Calculated properties

We ran DFT-r2SCAN on ordered Hg0.5Zn0.5S (Cm, No. 8) (at 300 K) and found that its frequency ω at which the normalized cumulative κ_L of 100 nm grains reaches 50% is 68 cm-1 and its frequency ω at which the normalized cumulative κ_L of 100 nm grains reaches 90% is 134 cm-1.
When Ba2YBiO6 (C2/m) (at 300 K) is calculated with DFT-r2SCAN, the frequency ω at which the normalized cumulative κ_L of 100 nm grains reaches 50% is 86 cm-1 and the frequency ω at which the normalized cumulative κ_L of 100 nm grains reaches 90% is 282 cm-1.
When MnAsSe4 (C2/m) (at 300 K) is calculated with r2SCAN+rVV10, the frequency ω at which the normalized cumulative κ_L of 100 nm grains reaches 50% is 68 cm-1 and the frequency ω at which the normalized cumulative κ_L of 100 nm grains reaches 90% is 133 cm-1.
We ran r2SCAN+rVV10 on Cl4NaSc (Pbcn, No. 60) (at 300 K) and found that its frequency ω at which the normalized cumulative κ_L of 100 nm grains reaches 50% is 43 cm-1 and its frequency ω at which the normalized cumulative κ_L of 100 nm grains reaches 90% is 177 cm-1.
We ran r2SCAN+rVV10 on Ca5MnSe6 (C2/m, No. 12) (at 600 K) and found that its frequency ω at which the normalized cumulative κ_L of 100 nm grains reaches 50% is 60 cm-1 and its frequency ω at which the normalized cumulative κ_L of 100 nm grains reaches 90% is 159 cm-1.
We ran r2SCAN+rVV10 on defect chalcopyrite CdGa2Se4 (at 600 K) and found that its frequency ω at which the normalized cumulative κ_L of 100 nm grains reaches 50% is 38 cm-1 and its frequency ω at which the normalized cumulative κ_L of 100 nm grains reaches 90% is 76 cm-1.
When BiMnO3 (Pnma) (at 300 K) is calculated with r2SCAN+U, the frequency ω at which the normalized cumulative κ_L of 100 nm grains reaches 50% is 84 cm-1 and the frequency ω at which the normalized cumulative κ_L of 100 nm grains reaches 90% is 396 cm-1.
When CaO2V (R-3m, No. 166) (at 600 K) is calculated with r2SCAN+U, the frequency ω at which the normalized cumulative κ_L of 100 nm grains reaches 50% is 162 cm-1 and the frequency ω at which the normalized cumulative κ_L of 100 nm grains reaches 90% is 291 cm-1.
When Ni3Cr2O8 (C2221) (at 600 K) is calculated with r2SCAN+U, the frequency ω at which the normalized cumulative κ_L of 100 nm grains reaches 50% is 82 cm-1 and the frequency ω at which the normalized cumulative κ_L of 100 nm grains reaches 90% is 162 cm-1.
We ran DFT-r2SCAN on Cs3AuSi4 (Pmmn) (at 300 K) and found that its frequency ω at which the normalized cumulative κ_L of 100 nm grains reaches 50% is 30 cm-1 and its frequency ω at which the normalized cumulative κ_L of 100 nm grains reaches 90% is 94 cm-1.
We ran DFT-r2SCAN on Sc3O2F5 (Pnma) (at 600 K) and found that its frequency ω at which the normalized cumulative κ_L of 100 nm grains reaches 50% is 103 cm-1 and its frequency ω at which the normalized cumulative κ_L of 100 nm grains reaches 90% is 316 cm-1.
When Al2PbS4 (Cccm, No. 66) (at 300 K) is calculated with DFT-r2SCAN, the frequency ω at which the normalized cumulative κ_L of 100 nm grains reaches 50% is 180 cm-1 and the frequency ω at which the normalized cumulative κ_L of 100 nm grains reaches 90% is 322 cm-1.